First-principles data

Compound & Space group & System & Theory & Remark & Calculated band gap [eV] \\
\hline
holmium oxysulfate (Ho2O2(SO4)) & C2/c, monoclinic & - & GW (G0W0 from r2SCAN) & 4f levels left out & 8.23 \\
Pb3CdS2Se2 & R3m, rhombohedral & [11-20], [1-100] shear strain component = +3.6% & PBEsol & - & 0.33 \\
SbPSe3 & Pnma, orthorhombic & - & HSE06 & - & 0.72 \\
ordered Ga0.5Al0.5P0.75Sb0.25 & Cm, monoclinic & - & HSE06 & - & 1.40 \\